We ran DFT-r2SCAN on Hf2FeIr2CuGa2 in P-4m2 and found that its energy above hull is 117 meV/atom, its cohesive energy is 5.73 eV/atom, its states at Fermi level is 0.50 per eV per atom, its unenhanced Sommerfeld coefficient is 9.36 mJ/(mol K²), its density is 13.73 g/cm³ and its formation energy with spin-orbit coupling is -0.575 eV/atom.
When LiB6C in Immm, #71 is calculated with r2SCAN, harmonic, the ratio of the lowest phonon gap's upper edge to its lower (1 if there is no gap) by r2SCAN is 1.04, the zero-point energy by r2SCAN is 128.8 meV per atom and the vibrational entropy at 298 K by r2SCAN is 51.2 J/(mol K).